1. LaCu4Zn (F-43m): r2SCAN meta-GGA cell volume V (24 atoms) 375.4 Å³
2. tetragonal magnesium zinc oxide (MgZnO2) (P4/mmm): DFT-LDA unit-cell volume (4 atoms) 37.59 Å³
3. orthorhombic gallium aluminum nitride (GaAl4N5) (Immm): DFT (PBEsol) unit cell volume (20 atoms) 170.2 Å³, volume per atom 8.511 Å³
4. tetragonal Cd2ZnSe2Te (I-4m2): DFT (PBEsol) volume of the conventional unit cell 334.9 Å³, number of atoms in the cell 12, volume per atom 27.91 Å³
5. tetragonal YPd3Ga4 intermetallic (P4/mmm): r2SCAN+SOC unit cell volume 144.7 Å³, number of atoms in the cell 8
6. tetragonal scandium silver hydride (ScAgH) (P4/nmm): r2SCAN meta-GGA unit cell volume 82.38 Å³, number of atoms in the cell 6
7. tetragonal MgZr2Ir3 intermetallic (P4/mmm): DFT (PBEsol) unit cell volume 100.2 Å³, number of formula units Z 1, volume per atom 16.69 Å³
8. orthorhombic RbMg8Se8Br (Imm2): r2SCANh unit cell volume (36 atoms) 1019 Å³, volume per atom 28.30 Å³
9. monoclinic indium gallium aluminum arsenide (InGa2AlAs4) (Cm): DFT-LDA unit-cell volume 375.7 Å³, number of atoms in the cell 16
10. NbW3S2Se6 (Cm): GFN1-xTB (tight binding) unit cell volume 431.4 Å³, number of formula units Z 2
11. monoclinic K2PbGe2Te4 (C2/m): SevenNet-0 (machine-learned potential) unit-cell volume 610.4 Å³, number of formula units Z 2, volume per atom 33.91 Å³
12. rhombohedral magnesium zinc cadmium telluride (Mg4ZnCd3Te8) (R3m): DFT (PBEsol) cell volume V (hexagonal axes) 1581 Å³, number of formula units Z 3
13. cubic cerium sesquicarbide (Ce2C3) (I-43d): r2SCAN meta-GGA cell volume (Z = 8) 593.2 Å³, volume per atom 14.83 Å³
14. tetragonal calcium magnesium telluride (CaMgTe2) (I-42d): r2SCAN+rVV10 unit cell volume (16 atoms) 609.8 Å³, volume per atom 38.11 Å³
15. Chevrel-phase Mo6CoSe8: DFT (PBE) unit cell volume (hexagonal axes, 45 atoms) 902.1 Å³
16. orthorhombic GeSi2O6 (Pbcn): r2SCAN+rVV10 unit cell volume 291.6 Å³, number of atoms in the cell 36
17. orthorhombic CaGe2O5 (Pbam): r2SCAN meta-GGA volume of the unit cell 347.2 Å³, number of formula units Z 4, volume per atom 10.85 Å³
18. orthorhombic scandium lead sulfide (Sc3PbS) (Cmcm): r2SCAN meta-GGA unit cell volume (20 atoms) 434.2 Å³
19. Ti2Ru2NiCuAl2 (P-4m2): HSE06 hybrid DFT unit cell volume (Z = 1) 107.2 Å³
20. WC-type tantalum carbide: r2SCAN meta-GGA cell volume (2 atoms) 22.99 Å³
21. wolframite-type MgWO4 (P2/c): RPBE unit cell volume 139.9 Å³, number of formula units Z 2
22. trigonal zinc sulphide (ZnS) (P3m1): DFT (PBEsol) conventional cell volume 769.6 Å³, number of atoms in the cell 40, volume per atom 19.24 Å³
23. triclinic Ga2TeS2 (P1): PET-OMAD-S (machine-learned potential) conventional cell volume (Z = 2) 252.7 Å³, volume per atom 25.27 Å³
24. monoclinic TaTiNbW4Cr (Cm): MACE-MPA-0 (machine-learned potential) cell volume (16 atoms) 258.4 Å³, volume per atom 16.15 Å³